According to PBEsol, orthorhombic F5GaKRb (space group Pmmm, orthorhombic) has a lowest Γ-point phonon frequency excluding acoustic modes (imaginary reported as negative) of 61.75 1/cm, a mean electronic dielectric constant ε∞ of 1.989 and a direction-averaged n(0) of 1.410.

According to PBEsol, Cd3SnSe4 (space group I-42m) has a lowest Γ-point phonon frequency excluding acoustic modes (imaginary reported as negative) of 31.99 1/cm, a mean electronic dielectric constant ε∞ of 8.407 and a direction-averaged n(0) of 2.900.

According to PET-MAD-S 1.6 (machine-learned potential), HfNbCSi (space group Pmn21) has a lowest Γ-point phonon frequency excluding acoustic modes (imaginary reported as negative) of 104.5 1/cm.

At the PET-OMAD-S (machine-learned potential) level, orthorhombic Ge2Pt (space group Pnnm, orthorhombic) (+2% isotropic strain within the (001) plane) shows a lowest Γ-point phonon frequency excluding acoustic modes (imaginary reported as negative) of 75.48 1/cm.

According to r2SCAN, Ag3Al (space group Imm2) has a lowest Γ-point phonon frequency excluding acoustic modes (imaginary reported as negative) of 59.94 1/cm.

At the rigid-ion Morse (force field) level, cubic Al6Ca4O13 (space group I-43m, cubic) shows a lowest Γ-point phonon frequency excluding acoustic modes (imaginary reported as negative) of 65.89 1/cm.

At the PBEsol level, tetragonal CN2Zn (space group I-42d, tetragonal) shows a lowest Γ-point phonon frequency excluding acoustic modes (imaginary reported as negative) of 56.10 1/cm, a mean electronic dielectric constant ε∞ of 3.704, a direction-averaged n(0) of 1.925 and a signed birefringence (nε − nω) of 0.482.

At the HSE06 level, hexagonal Cl3KV (space group P6_3/mmc, hexagonal) (remark: not the ground state) shows a lowest Γ-point phonon frequency excluding acoustic modes (imaginary reported as negative) of -39.10 1/cm.